Calculated properties

With r2SCAN+rVV10, we obtain for C18H16CdN14O2 (P-1, no. 2) a distance to the convex hull of 238 meV per atom, a cohesive energy per atom of 4.95 eV/atom and a theoretical density of 1.98 g/cm³.